{"compound": "CsAu2In3", "space_group": "P-3m1", "system": "spin-orbit: if heavy", "method": "the Boltzmann equation for a metal (on r2SCAN's electron-phonon coupling, with PBEsol's spin-orbit correction)", "phonon-limited resistivity at 300 K in r2SCAN, with any correction for spin-orbit coupling [μΩ cm]": 36.49, "phonon-limited resistivity at 300 K along the best direction [μΩ cm]": 24.38, "ratio of the highest to the lowest resistivity by direction": 232.18, "mean free path of electrons at 300 K in r2SCAN, with any correction for spin-orbit coupling [nm]": 9.6, "Drude lifetime of the electrons at 300 K in r2SCAN, with any correction for spin-orbit coupling [fs]": 11.1, "resistivity at 300 K of a square wire 8 nm wide in r2SCAN, with any correction for spin-orbit coupling [μΩ cm]": 41.5}